Calculated properties

Mn$_{2}$FeWO$_{6}$ in P1
functional: r2SCAN+U
total spin moment: 0.00 μB/formula unit

Te2Se in P3m1
functional: optB86b-vdW
total spin moment: 0.00 μB/formula unit

Bi$_{25}$MnO$_{40}$ in C2
functional: r2SCAN+U
total spin moment: 2.00 μB/formula unit

Li$_{5}$Ba$_{3}$Ga in P$\bar{6}$2m
functional: r2SCAN+rVV10
total spin moment: 0.00 μB/formula unit